Simulation summary

1. tetragonal ScAg$_2$ (I4/mmm), lattice parameters set to ScCu$_2$ values: GGA-PBEsol electronic density of states near the Fermi level (within about 0.2 eV) 0.321 states/eV per atom, ⟨v$_F$⟩ 5.668 10⁵ m/s, ħω_p (directional average) 4.756 eV, ab-plane unscreened plasma frequency 5.098 eV, ħω_p,c 3.985 eV, product of resistivity and electron mean free path, averaged over directions 14.39 10⁻¹⁶ Ω m²
2. (001)-oriented orthorhombic Mg$_2$LaNi surface (Cmcm), slab thickness = 16.5 Å: DFT-LDA electronic density of states near the Fermi level (within about 0.2 eV) 0.567 states/eV per atom
3. (010)-oriented monoclinic TiMoPt$_2$Ni$_2$ surface (Cm), slab thickness = 6.8 Å: DFT-LDA electronic density of states near the Fermi level (within about 0.2 eV) 1.088 states/eV per atom
4. rock-salt HfC (Fm-3m), +4.5% shear strain between [001] and [110]: GGA-PBEsol electronic density of states near the Fermi level (within about 0.2 eV) 0.146 states/eV per atom, ħω_p (directional average) 3.613 eV, product of resistivity and electron mean free path, averaged over directions 26.47 10⁻¹⁶ Ω m², elastic strain energy 13.41 meV atom⁻¹, τ 7.808 GPa
5. PdIrSi (P-62m): GGA-PBEsol electronic density of states near the Fermi level (within about 0.2 eV) 0.630 states/eV per atom
6. L12 TiZn3 (Pm-3m): LAK electronic density of states near the Fermi level (within about 0.2 eV) 0.741 states/eV per atom, ⟨v$_F$⟩ 3.881 10⁵ m/s
7. D022 VAl3 (I4/mmm), +2% biaxial strain in the (001) plane: LAK (remark: doubtful) electronic density of states near the Fermi level (within about 0.2 eV) 0.159 states/eV per atom
8. cubic TiSi (Fm$\bar{3}$m): r²SCAN electronic density of states near the Fermi level (within about 0.2 eV) 0.242 states/eV per atom, ⟨v$_F$⟩ 3.709 10⁵ m/s, ħω_p (directional average) 2.127 eV, product of resistivity and electron mean free path, averaged over directions 42.79 10⁻¹⁶ Ω m²
9. hexagonal LuAuGe (P6$_3$mc), +1.5% equibiaxial strain in (0001): r²SCAN (remark: doubtful) electronic density of states near the Fermi level (within about 0.2 eV) 0.109 states/eV per atom
10. B2 AuZn: revTPSS electronic density of states near the Fermi level (within about 0.2 eV) 0.230 states/eV per atom
11. tetragonal Mo$_2$N (P4$_2$/mnm), lattice parameters set to Ti$_2$N values: r²SCAN electronic density of states near the Fermi level (within about 0.2 eV) 0.626 states/eV per atom, ħω_p (directional average) 4.332 eV, ab-plane unscreened plasma frequency 3.855 eV, ħω_p,c 5.157 eV, product of resistivity and electron mean free path, averaged over directions 10.78 10⁻¹⁶ Ω m², resistivity–mean free path product in the basal plane 14.59 10⁻¹⁶ Ω m²
12. trigonal TaMoC$_2$ (P$\bar{3}$m1): GGA-PBEsol electronic density of states near the Fermi level (within about 0.2 eV) 0.554 states/eV per atom, ⟨v$_F$⟩ 3.977 10⁵ m/s, arithmetic mean of the Voigt and Reuss shear moduli 203.0 GPa, Young's modulus E in the Hill approximation 506.5 GPa, elastic stiffness constant C$_{11}$ 539.0 GPa, elastic stiffness constant C$_{12}$ 144.8 GPa
13. cubic PtCuAl (F$\bar{4}$3m): RPBE electronic density of states near the Fermi level (within about 0.2 eV) 0.430 states/eV per atom, ⟨v$_F$⟩ 8.721 10⁵ m/s
14. TiNbCu2 (P-6m2): r2SCAN+rVV10 electronic density of states near the Fermi level (within about 0.2 eV) 0.980 states/eV per atom
15. Ir3Sn2S2 (R-3m): r²SCAN electronic density of states near the Fermi level (within about 0.2 eV) 0.357 states/eV per atom, arithmetic mean of the Voigt and Reuss shear moduli 66.60 GPa, Young's modulus E in the Hill approximation 170.9 GPa, elastic stiffness constant C$_{11}$ 229.2 GPa, elastic stiffness constant C$_{12}$ 99.27 GPa, elastic stiffness constant C$_{13}$ 74.99 GPa
16. rhombohedral VNbCN (R3m): GGA-PBE electronic density of states near the Fermi level (within about 0.2 eV) 0.425 states/eV per atom, ⟨v$_F$⟩ 4.631 10⁵ m/s